Calculated properties

| crystal | space group | theory | real part of the dielectric function at 633 nm | ε2 at 633 nm |
|---|---|---|---|---|
| ScMgCu4Sn2 | P4/mmm, No. 123 | DFT-r2SCAN | -3.9 | 29 |
| LaY2Cu6 | P6/mmm, No. 191 | DFT-r2SCAN | -14 | 7.7 |
| Mg2Ag3In | C2/c, No. 15 | DFT-r2SCAN | -22 | 20 |
| Hf3Mo2Ag | P4/mmm, No. 123 | DFT-r2SCAN | -3.6 | 13 |
| Y2Pd9In | P4/mmm, No. 123 | DFT-r2SCAN | 9.6 | 23 |
| InTaI6 | C2/m, No. 12 | r2SCAN+rVV10 | 8.5 | 6.8 |
| MgRh2Al10 | Cmcm | DFT-r2SCAN | 0.76 | 40 |
| La4C2N5 | C2/m | DFT-r2SCAN | 5.7 | 4.9 |